{"compound": "tantalum sulfide Ta3S2", "space_group": "Aem2, No. 39", "system": "T/K = 600", "method": "DFT (r2SCAN)", "3rd-order/2nd-order force ratio in percent for thermal displacements with classical statistics": 18, "4ph percentage of the scattering rate of heat-carrying modes": 5, "percent of lattice heat conduction due to interband phonon tunneling": 2}
{"compound": "O3-type potassium chromite", "system": "T/K = 600", "method": "r2SCAN+U", "3rd-order/2nd-order force ratio in percent for thermal displacements with classical statistics": 21, "4ph percentage of the scattering rate of heat-carrying modes": 14, "percent of lattice heat conduction due to interband phonon tunneling": 2}
{"compound": "scandium(III) selenite", "space_group": "P6_3/m, No. 176", "system": "T/K = 300", "method": "DFT (r2SCAN)", "3rd-order/2nd-order force ratio in percent for thermal displacements with classical statistics": 16}
{"compound": "Hf2Se3S", "space_group": "P-3m1, No. 164", "system": "T/K = 600", "method": "r2SCAN+rVV10", "3rd-order/2nd-order force ratio in percent for thermal displacements with classical statistics": 24, "4ph percentage of the scattering rate of heat-carrying modes": 15, "percent of lattice heat conduction due to interband phonon tunneling": 6}
{"compound": "CaMg3Si4O12", "space_group": "C2, No. 5", "system": "T/K = 600", "method": "DFT (r2SCAN)", "3rd-order/2nd-order force ratio in percent for thermal displacements with classical statistics": 19, "4ph percentage of the scattering rate of heat-carrying modes": 12, "percent of lattice heat conduction due to interband phonon tunneling": 29}
{"compound": "yttrium cyanamide", "space_group": "C2/m, No. 12", "system": "T/K = 300", "method": "DFT (r2SCAN)", "3rd-order/2nd-order force ratio in percent for thermal displacements with classical statistics": 14, "4ph percentage of the scattering rate of heat-carrying modes": 11, "percent of lattice heat conduction due to interband phonon tunneling": 3}
{"compound": "Na2SnTeO6", "space_group": "P2_1/c, No. 14", "system": "T/K = 300", "method": "DFT (r2SCAN)", "3rd-order/2nd-order force ratio in percent for thermal displacements with classical statistics": 15, "4ph percentage of the scattering rate of heat-carrying modes": 14, "percent of lattice heat conduction due to interband phonon tunneling": 9}
{"compound": "1T-hafnium(IV) telluride", "space_group": "P-3m1, No. 164", "system": "T/K = 300", "method": "r2SCAN+rVV10", "3rd-order/2nd-order force ratio in percent for thermal displacements with classical statistics": 18, "4ph percentage of the scattering rate of heat-carrying modes": 6, "percent of lattice heat conduction due to interband phonon tunneling": 1}
{"compound": "Li3Gd(BO3)2", "space_group": "P2_1/c, No. 14", "system": "T/K = 300", "method": "DFT (r2SCAN)", "3rd-order/2nd-order force ratio in percent for thermal displacements with classical statistics": 14, "4ph percentage of the scattering rate of heat-carrying modes": 5, "percent of lattice heat conduction due to interband phonon tunneling": 15}
{"compound": "barium zinc oxide", "space_group": "P3_121, No. 152", "system": "T/K = 300", "method": "DFT (r2SCAN)", "3rd-order/2nd-order force ratio in percent for thermal displacements with classical statistics": 21, "4ph percentage of the scattering rate of heat-carrying modes": 10, "percent of lattice heat conduction due to interband phonon tunneling": 9}
{"compound": "Cu2InAlSeS3", "space_group": "P1, No. 1", "system": "T/K = 300", "method": "DFT (r2SCAN)", "3rd-order/2nd-order force ratio in percent for thermal displacements with classical statistics": 21, "4ph percentage of the scattering rate of heat-carrying modes": 13, "percent of lattice heat conduction due to interband phonon tunneling": 2}
{"compound": "Sc4GeTe4", "space_group": "C2/m", "system": "at 600 K", "method": "r2SCAN+rVV10", "3rd-order/2nd-order force ratio in percent for thermal displacements with classical statistics": 26, "4ph percentage of the scattering rate of heat-carrying modes": 9, "percent of lattice heat conduction due to interband phonon tunneling": 7}
{"compound": "zinc nickel tin oxide ZnNiSnO4", "space_group": "Imma, No. 74", "system": "T/K = 300", "method": "r2SCAN+U", "3rd-order/2nd-order force ratio in percent for thermal displacements with classical statistics": 16, "4ph percentage of the scattering rate of heat-carrying modes": 4, "percent of lattice heat conduction due to interband phonon tunneling": 1}
{"compound": "rubidium copper oxide RbCuO2", "space_group": "Cmcm, No. 63", "system": "T/K = 600", "method": "DFT (r2SCAN)", "3rd-order/2nd-order force ratio in percent for thermal displacements with classical statistics": 23, "4ph percentage of the scattering rate of heat-carrying modes": 29, "percent of lattice heat conduction due to interband phonon tunneling": 11}
{"compound": "anatase titania", "system": "T/K = 300", "method": "DFT (r2SCAN)", "3rd-order/2nd-order force ratio in percent for thermal displacements with classical statistics": 13, "4ph percentage of the scattering rate of heat-carrying modes": 12, "percent of lattice heat conduction due to interband phonon tunneling": 6}
{"compound": "Gd2TeS2", "space_group": "P-3m1, No. 164", "system": "T/K = 600", "method": "r2SCAN+rVV10", "3rd-order/2nd-order force ratio in percent for thermal displacements with classical statistics": 27, "4ph percentage of the scattering rate of heat-carrying modes": 16, "percent of lattice heat conduction due to interband phonon tunneling": 6}
{"compound": "Sr2Ca2P2O", "space_group": "I4/mmm", "system": "at 300 K", "method": "DFT (r2SCAN)", "3rd-order/2nd-order force ratio in percent for thermal displacements with classical statistics": 15, "4ph percentage of the scattering rate of heat-carrying modes": 8, "percent of lattice heat conduction due to interband phonon tunneling": 5}
{"compound": "GeOSe", "space_group": "P2_1/c, No. 14", "system": "T/K = 300", "method": "r2SCAN+rVV10", "3rd-order/2nd-order force ratio in percent for thermal displacements with classical statistics": 16}
{"compound": "MnTaO4", "space_group": "P-1", "system": "at 300 K", "method": "r2SCAN+U", "3rd-order/2nd-order force ratio in percent for thermal displacements with classical statistics": 14, "4ph percentage of the scattering rate of heat-carrying modes": 4, "percent of lattice heat conduction due to interband phonon tunneling": 4}
{"compound": "Ca11(CN2)2N6", "space_group": "P4_2/mnm, No. 136", "system": "T/K = 300", "method": "DFT (r2SCAN)", "3rd-order/2nd-order force ratio in percent for thermal displacements with classical statistics": 17, "percent of lattice heat conduction due to interband phonon tunneling": 32}
{"compound": "K3Tl3SnO8", "space_group": "R-3m", "system": "at 300 K", "method": "DFT (r2SCAN)", "3rd-order/2nd-order force ratio in percent for thermal displacements with classical statistics": 19, "4ph percentage of the scattering rate of heat-carrying modes": 6, "percent of lattice heat conduction due to interband phonon tunneling": 11}
{"compound": "InGaVF6", "space_group": "P312", "system": "at 300 K", "method": "r2SCAN+U", "3rd-order/2nd-order force ratio in percent for thermal displacements with classical statistics": 21, "4ph percentage of the scattering rate of heat-carrying modes": 31, "percent of lattice heat conduction due to interband phonon tunneling": 23}
{"compound": "rubidium gadolinium selenide RbGdSe2", "space_group": "R-3m, No. 166", "system": "T/K = 300", "method": "r2SCAN+rVV10", "3rd-order/2nd-order force ratio in percent for thermal displacements with classical statistics": 21, "4ph percentage of the scattering rate of heat-carrying modes": 9, "percent of lattice heat conduction due to interband phonon tunneling": 2}
{"compound": "α-hydrogen iodate", "system": "T/K = 300", "method": "r2SCAN+rVV10", "3rd-order/2nd-order force ratio in percent for thermal displacements with classical statistics": 16}